[PET-OMat-S (machine-learned potential)] titanium ruthenium niobium nitride (TiRuNbN₃) in P3m1, no. 156: unit cell volume (Z = 1) = 61.46 Å³, volume per atom = 10.24 Å³
[DFT (r2SCAN)] radium platinum americium oxide (Ra₂PtAmO₆) in Fm3̄m, no. 225: cell volume V (40 atoms) = 611.6 Å³
[DFT (PBE)] LiB2F7 in P21: volume of the unit cell = 265.2 Å³, number of formula units Z = 2
[DFT (r2SCAN)] InYPo₂ in R3̄m, no. 166: cell volume V (hexagonal axes, Z = 3) = 435.0 Å³
[MACE-MPA-0 (machine-learned potential)] Y₄SbS₃ in Cmmm, no. 65: unit-cell volume = 373.9 Å³, number of atoms in the cell = 16
[WC] WNb₂Mo₅ intermetallic in I4/mmm, no. 139: cell volume V = 256.1 Å³, number of formula units Z = 2
[hybrid DFT (HSE06)] Cs₄RbAuO₂S in P4/mmm, no. 123: cell volume V = 325.2 Å³, number of formula units Z = 1
[DFT (r2SCAN)] K2NaBiO4 in I-4: cell volume (16 atoms) = 302.4 Å³
[DFT (PBEsol)] lutetium molybdenum carbide (Lu₂Mo₂C₃) in C2/m, no. 12: volume of the conventional unit cell = 192.0 Å³, number of atoms in the cell = 14
[DFT (PBEsol)] GaB₂As₃ in Cmc2₁, no. 36: cell volume = 389.2 Å³, number of atoms in the cell = 24
[r2SCAN+U] Cu₈Cr₄Ge₃O₁₆ in P2/m, no. 10: volume of the conventional unit cell (Z = 1) = 341.0 Å³, volume per atom = 11.00 Å³
[optB88-vdW] WHfMo₂S₅Se₃ in Pm, no. 6: unit cell volume = 243.0 Å³, number of atoms in the cell = 12
[DFT (r2SCAN)] RbBa₃Ni₂Ir₂O₁₂ in P6̄m2, no. 187: conventional cell volume = 543.6 Å³, number of atoms in the cell = 40, volume per atom = 13.59 Å³
[DFT (PBEsol)] barium scandium carbide (Ba₂ScC₄) in I4/mmm, no. 139: unit cell volume (Z = 2) = 267.7 Å³
[PET-OMAD-S (machine-learned potential)] barium nickel bromide (BaNiBr₆) in R3̄m, no. 166: unit cell volume (hexagonal axes) = 656.5 Å³, number of atoms in the cell = 24
[DFT (r2SCAN)] PmCu3S3 in R-3: unit cell volume (hexagonal axes, 42 atoms) = 761.5 Å³, volume per atom = 18.13 Å³
[SevenNet-0+D3(BJ) (machine-learned potential)] thortveitite-type Mg2As2O7 in C2/m: unit cell volume (Z = 2) = 264.2 Å³
[DFT (PBE)] IrRhCu6 in P-6m2: unit cell volume = 101.5 Å³, number of atoms in the cell = 8
[DFT (r2SCAN)] magnesium cadmium selenide (MgCdSe₂) in Cm, no. 8: unit-cell volume = 440.5 Å³, number of formula units Z = 4
[DFT (r2SCAN)] Sm4Ru7Ge6 in Im-3m: conventional cell volume (Z = 2) = 596.4 Å³
[PET-MAD-S 1.6 (machine-learned potential)] magnesium cadmium boride (MgCdB₄) in Pmmm, no. 47: cell volume V = 61.55 Å³, number of formula units Z = 1
[DFT (r2SCAN)] yttrium carbide (Y₃C₂) in R3̄c, no. 167: cell volume (hexagonal axes, 30 atoms) = 590.4 Å³
[MACE-MPA-0 (machine-learned potential)] Hf₂SnGeO₈ in Cmm2, no. 35: volume of the unit cell (24 atoms) = 285.3 Å³
[hybrid DFT (HSE06)] magnesium manganese oxide (MgMn₂O₃) in C2/m, no. 12: unit-cell volume = 124.2 Å³, number of formula units Z = 2
[hybrid DFT (HSE06)] BeAg₂SiTe₃S in P1, no. 1: unit-cell volume = 204.9 Å³, number of atoms in the cell = 8
[DFT (r2SCAN)] sodium gallium selenide (Na₂Ga₂Se₃) in C2/m, no. 12: cell volume V (28 atoms) = 677.6 Å³
[MACE-MPA-0 (machine-learned potential)] Ti6Sn2O in P-3m1: unit-cell volume (Z = 1) = 145.7 Å³, volume per atom = 16.19 Å³
[DFT (PBE)] Ba2YNbO6 in Fm-3m: unit cell volume (Z = 4) = 615.8 Å³, volume per atom = 15.40 Å³
[DFT (r2SCAN)] Rb₃K₂LiBi₂ intermetallic in R3̄m, no. 166: unit cell volume (hexagonal axes) = 1004 Å³, number of formula units Z = 3
[DFT (r2SCAN)] rhodium oxide (RhO₂) in Pa3̄, no. 205: unit cell volume (12 atoms) = 113.5 Å³, volume per atom = 9.460 Å³
[PET-OMAD-S (machine-learned potential)] BaAgGa₂ intermetallic in Cmcm, no. 63: conventional cell volume (16 atoms) = 385.2 Å³
[DFT (r2SCAN)] HfPd₅ intermetallic in Cmmm, no. 65: unit cell volume (12 atoms) = 186.7 Å³